{"compound": "I2 O6 Pd1", "space_group": "No. 61", "method": "SCAN", "unit cell volume [Å³]": 536.0, "number of atoms in the cell": 36}
{"compound": "Bi2 Se1 Si2", "space_group": "No. 143", "method": "r2SCAN+rVV10", "cell volume (Z = 16) [Å³]": 2206}
{"compound": "BiScO3", "space_group": "R-3c", "method": "PET-OMat-S (machine-learned potential)", "conventional cell volume (hexagonal axes) [Å³]": 403.3, "number of atoms in the cell": 30}
{"compound": "B6 C1 Li1", "space_group": "No. 38", "method": "r2SCAN meta-GGA", "conventional cell volume (32 atoms) [Å³]": 237.9}
{"compound": "Mg3Zr4", "space_group": "P63/m", "method": "PET-OMAD-S (machine-learned potential)", "volume of the unit cell (Z = 2) [Å³]": 306.5}
{"compound": "Ba2 Fe2 O5", "space_group": "No. 194", "method": "r2SCAN+U", "unit cell volume [Å³]": 568.1, "number of formula units Z": 4}
{"compound": "Cu1 Na1 S1", "space_group": "No. 160", "method": "HSE06+D3", "volume of the conventional unit cell (hexagonal axes, Z = 3) [Å³]": 165.6, "volume per atom [Å³]": 18.40}
{"compound": "ordered W0.5Mo0.5O3", "space_group": "No. 2", "method": "r2SCAN+U", "volume of the conventional unit cell (32 atoms) [Å³]": 425.9}
{"compound": "Ba2GaGeP", "space_group": "P21/m", "method": "r2SCAN+rVV10", "unit-cell volume [Å³]": 320.2, "number of atoms in the cell": 10, "volume per atom [Å³]": 32.02}
{"compound": "chalcopyrite AgFeSe2", "space_group": "No. 122", "method": "LAK", "unit-cell volume [Å³]": 412.5, "number of formula units Z": 4}
{"compound": "Ag1 Ge1 P3 Si1", "space_group": "No. 8", "method": "r2SCAN meta-GGA", "unit-cell volume (12 atoms) [Å³]": 241.3, "volume per atom [Å³]": 20.11}
{"compound": "Cl1 O1 V1", "space_group": "No. 59", "method": "GGA-PBE", "cell volume [Å³]": 111.7, "number of formula units Z": 2, "volume per atom [Å³]": 18.62}
{"compound": "YInScAlO6", "space_group": "R3", "method": "r2SCAN meta-GGA", "volume of the unit cell (hexagonal axes) [Å³]": 343.0, "number of formula units Z": 3}
{"compound": "trigonal Te", "method": "RPBE+D3", "volume of the unit cell [Å³]": 101.6, "number of atoms in the cell": 3}
{"compound": "Ca1 Co1 Si2", "space_group": "No. 11", "method": "r2SCAN meta-GGA", "unit cell volume [Å³]": 131.2, "number of atoms in the cell": 8}
{"compound": "In3 Tm1", "space_group": "No. 221", "method": "vdW-DF-cx", "unit cell volume (Z = 1) [Å³]": 93.80}